Calculated properties

cubic Ag4RhF7 [F-43m]
functional: DFT-r2SCAN
energy above hull: 108 meV/atom
cohesive energy: 3.23 eV/atom
density: 5.02 g/cm³

La2Cr3O12 [Fddd]
functional: DFT-r2SCAN
energy above hull: 0.0 meV/atom
cohesive energy: 5.58 eV/atom
density: 3.87 g/cm³

triclinic La2SiO4(CN2) [P-1]
functional: DFT-r2SCAN
energy above hull: 0.0 meV/atom
cohesive energy: 6.71 eV/atom
density: 4.83 g/cm³

C16H8F4N2 [C2/c]
functional: r²SCAN+rVV10
energy above hull: 355 meV/atom
cohesive energy: 5.39 eV/atom
density: 1.77 g/cm³